We ran r²SCAN+rVV10 on LiH2At (Cmcm, #63) and found that its energy above the hull (EAH) is 18 meV per atom, its mass density is 4.31 g/cm^3 and its ΔH_f (incl. SOC) is -0.497 eV/atom. When KInZrBr6 (P-31c) is calculated with r²SCAN+rVV10, the energy above the hull (EAH) is 51 meV per atom, the cohesive energy per atom is 3.53 eV/atom and the mass density is 3.74 g/cm^3. We ran PBEsol on Rb2CdF4 (I4/mmm) (+1.6% biaxial strain in the (001) plane, other dimensions held) and found that its lowest zone-center optical phonon frequency (negative if imaginary) is 35.02 cm⁻¹, its relative permittivity ε_r (electronic contribution, averaged over directions) is 2.268, its mean long-wavelength refractive index is 1.506 and its n_e − n_o is -0.005. We ran r²SCAN+rVV10 on Ag2Ge3Te4 (C2/m) and found that its zz component of the Ag electric-field-gradient tensor in its principal axis system is 2.66 ×10²¹ V/m² and its η_Q(Ag) is 0.55.